First-principles data

formula, space group, theory, result
CaF2, Fm-3m, AFQMC, unit cell volume (12 atoms) 161.5 Å³; volume per atom 13.46 Å³
K5AuO2S, P4/mmm, HSE06, unit cell volume 250.1 Å³; number of formula units Z 1
SrPdH4, C2/c, r2SCAN+rVV10, unit cell volume (Z = 4) 286.1 Å³
LiRuO3, P21/m, PBEsol, unit cell volume 115.5 Å³; number of atoms in the cell 10
magnesium orthostannate, "P-3m1, no. 164", rigid-ion Morse (force field), unit cell volume (14 atoms) 173.8 Å³; volume per atom 12.42 Å³
Ni7PtAl4, Pm, PBEsol, unit cell volume 139.8 Å³; number of formula units Z 1; volume per atom 11.65 Å³
SrCaW2O8, "P-1, no. 2", HSE06, unit cell volume 421.2 Å³; number of formula units Z 2
cobalt oxyfluoride, "Pmn21, no. 31", r2SCAN+U, unit cell volume (Z = 2) 62.82 Å³
HgCdSeS, "R3m, no. 160", r2SCAN+rVV10, "unit cell volume (hexagonal axes, 12 atoms) 323.5 Å³"
CaPt(CN)2, "Imma, no. 74", r2SCAN, unit cell volume 409.4 Å³; number of formula units Z 4
Ca3SSe2, P-3m1, MACE-MPA-0+D3(BJ) (machine-learned potential), unit cell volume 147.0 Å³; number of formula units Z 1
Ru2CuAl6, "C2/m, no. 12", PET-OMAD-S (machine-learned potential), unit cell volume 248.5 Å³; number of atoms in the cell 18